First-principles data

We ran r²SCAN on Ag3PO4 (R3m) and found that its magnetic moment is 0.00 μB/formula unit.
When Mg2ZrCd (R-3) is calculated with r2SCAN+rVV10, the magnetic moment is 0.22 μB per formula unit.
When Ag2In2S5Zn (C2) is calculated with HSE, the total spin moment is 0.00 μB per formula unit.
When KFeCl4 (I41/a) is calculated with r2SCAN+rVV10, the magnetic moment is 0.00 μB/formula unit.
When NbMnGa (Imma) is calculated with r²SCAN, the magnetic moment per formula unit is 0.00 μB.
When MnZnGe (P4/nmm) is calculated with r²SCAN (remark: the magnetic order is undecided), the total magnetic moment is 0.00 μB/formula unit.
When B2O20Os14Ta4Th11 (I4/mmm) is calculated with r²SCAN, the total moment μ_tot is 0.00 μB per formula unit.
When La5Y3O12 (P3m1) is calculated with HSE, the total spin moment per formula unit is 0.00 μB.
We ran r2SCAN+rVV10 on AlIrLiNb (F-43m) and found that its net moment per formula unit is 0.00 μB.
When Ba5EuGe6Si2 (Cmmm) is calculated with PBE+U (remark: another spin order may be lower), the magnetic moment is 7.04 μB per formula unit.
When Li2Se3Sn2 (P-1) is calculated with r²SCAN, the magnetic moment is 0.00 μB/formula unit.
We ran r2SCAN+rVV10 on Al2RhSe5 (P2_1/m) and found that its magnetic moment is 0.00 μB/formula unit.
When MgSb2Sn2 (I4_1/amd) is calculated with r2SCAN+rVV10, the total magnetic moment is 0.00 μB per formula unit.
We ran r2SCAN+U on Cu2Mn3NiO8 (P4_332) and found that its net moment per formula unit is 7.0 μB.
When GaInSb2Te2Zn2 (P1) is calculated with r2SCAN+rVV10, the magnetic moment is 0.00 μB per formula unit.
When La2O5Re (I4/m) is calculated with r²SCAN, the net moment per formula unit is 0.00 μB.